First-principles data

| Crystal | Symmetry | Functional | Remark | Result | experiment |
|---|---|---|---|---|---|
| Gd2SnO4 | P21/c | r2SCAN+rVV10 | - | crystallographic density D$_x$ 7.61 g/cm³; signed distance to the hull of all other phases (positive above) 50 meV/atom; cohesive energy per atom 6.45 eV/atom | - |
| AuSn | P6/mmm | r2SCAN | - | crystallographic density D$_x$ 10.80 g/cm³; mean NN distance 2.885 Å; unit cell dimension a 6.143 Å; c lattice constant 4.455 Å; ⟨d$_{NN}$⟩ (Au site, 10-fold coordination) 2.982 Å | AuSn (δ, NiAs type, P63/mmc): density 11.74 g/cm³ |
| Ge2ZnS2Te | P3m1 | PBEsol | - | crystallographic density D$_x$ 5.253 g/cm³; mean NN distance 2.549 Å; unit cell dimension a 3.841 Å; c lattice constant 9.956 Å; ⟨d$_{NN}$⟩ (Zn site, 3-fold coordination) 2.349 Å | - |
| chalcopyrite CdSnAs$_2$ | I-42d | r2SCAN+rVV10 | - | crystallographic density D$_x$ 5.65 g/cm³; signed distance to the hull of all other phases (positive above) -52 meV/atom; cohesive energy per atom 2.91 eV/atom; total density of states (TDOS) at E$_F$ 0.00 per eV per atom | density 5.72 g/cm³ (chalcopyrite) |
| Al$_{0.35}$Si$_{0.25}$Mg$_{0.22}$La$_{0.18}$O$_{1.515}$ glass | - | a learned potential | - | dens. 3.557 g/cm³; atom density 75.848 atoms/nm³; mean coordination number (CN) of cations 4.833 | - |
| Ni$_2$HfO$_5$ | Pnnm | r2SCAN+U | - | crystallographic density D$_x$ 8.19 g/cm³; signed distance to the hull of all other phases (positive above) 175 meV/atom | - |
| La$_3$PN$_5$ | I4/mcm | r2SCAN | - | crystallographic density D$_x$ 6.61 g/cm³ | - |
| merwinite (Ca$_3$MgSi$_2$O$_8$) | - | r2SCAN | - | crystallographic density D$_x$ 3.33 g/cm³; signed distance to the hull of all other phases (positive above) 17 meV/atom; cohesive energy per atom 6.11 eV/atom | density 3.33 g/cm³ (merwinite) |
| La$_{0.43}$Zr$_{0.38}$Hf$_{0.19}$O$_{1.785}$ glass | - | r2SCAN+rVV10 | a learned potential made the glass | dens. 6.477 g/cm³; Young's modulus of elasticity 108.882 GPa; cation coordination number (mean) 6.527; average bond length 2.292 Å; ΔE$_{form}$ -3.722 eV/atom | - |
| Sm$_2$MnInO$_6$ | P2$_1$/c | r2SCAN+U | - | crystallographic density D$_x$ 7.40 g/cm³; signed distance to the hull of all other phases (positive above) 34 meV/atom | - |
| ordered Mo$_{0.75}$W$_{0.25}$S$_3$ | Cm | r2SCAN+rVV10 | - | crystallographic density D$_x$ 3.700 g/cm³; mean NN distance 2.186 Å; unit cell dimension a 11.99 Å; unit-cell parameter b 8.861 Å; c lattice constant 8.220 Å; conventional unit cell angle β 118.4 deg | - |
| CaYPd$_6$ | Fm-3m | r2SCAN | - | crystallographic density D$_x$ 9.30 g/cm³; signed distance to the hull of all other phases (positive above) 32 meV/atom; cohesive energy per atom 4.55 eV/atom; total density of states (TDOS) at E$_F$ 0.68 per eV per atom | - |
| CaCo5O10 | P1 | r2SCAN+U | - | crystallographic density D$_x$ 5.01 g/cm³; signed distance to the hull of all other phases (positive above) 63 meV/atom | - |
| Sr$_2$HoNbO$_6$ | Fm-3m | r2SCAN | - | crystallographic density D$_x$ 6.09 g/cm³; signed distance to the hull of all other phases (positive above) 64 meV/atom | - |
| LaZnNiFeO$_6$ | Cm | r2SCAN+U | - | crystallographic density D$_x$ 6.48 g/cm³ | - |
| WTa2VC3 | R3m | r2SCAN | - | crystallographic density D$_x$ 13.13 g/cm³; mean NN distance 2.137 Å; unit cell dimension a 3.063 Å; c lattice constant 29.55 Å; ⟨d$_{NN}$⟩ (W site, 3-fold coordination) 2.097 Å | - |
| amorphous In64Sn24Ga12 oxide | - | r2SCAN+rVV10 | a learned potential made the glass | mass density ρ$_m$ 6.66 g/cm³ | - |
| Zn6GaAl | P4/mmm | r2SCAN | elastically unstable | crystallographic density D$_x$ 6.78 g/cm³ | - |
| Sr2TaN3 | C2/c | r2SCAN | - | crystallographic density D$_x$ 6.20 g/cm³; signed distance to the hull of all other phases (positive above) -156 meV/atom; cohesive energy per atom 5.68 eV/atom | - |
| SrNb4O11 | P6322 | r2SCAN | elastically unstable | crystallographic density D$_x$ 5.00 g/cm³ | - |
| Hf$_3$Zr$_3$MnSn$_2$ | P-62m | r2SCAN | - | crystallographic density D$_x$ 9.39 g/cm³ | - |
| WSe$_3$ | P2$_1$2$_1$2$_1$ | r2SCAN+rVV10 | - | crystallographic density D$_x$ 7.33 g/cm³; signed distance to the hull of all other phases (positive above) 24 meV/atom; cohesive energy per atom 4.56 eV/atom | - |
| Sr$_2$FeWO$_6$ | P-1 | r2SCAN+U | - | crystallographic density D$_x$ 6.70 g/cm³ | - |
| ZrSrO$_x$N$_y$ glass (Zr:Sr = 70:30, O:N = 80:20) | - | r2SCAN+rVV10 | a learned potential made the glass | dens. 5.130 g/cm³; Young's modulus of elasticity 102.876 GPa; cation coordination number (mean) 6.052; average bond length 2.283 Å; ΔE$_{form}$ -3.127 eV/atom | - |